First-principles data

Crystal & Method & Remark & Schottky barrier height for electrons [eV] & Schottky barrier height for holes [eV] \\
\hline
film of tetragonal MoSi$_2$(001) on orthorhombic Si$_2$CN$_4$(100) & r2SCAN+rVV10 with HSE06 band edges & this method failed a lab check: a barrier's change between two metals on one substrate & 2.98 & 2.79 \\
film of cubic ScAl$_3$(110) on tetragonal LaCuOS(102) & r2SCAN+rVV10 with HSE06 band edges & this method failed a lab check: a barrier's change between two metals on one substrate & 1.20 & 1.65 \\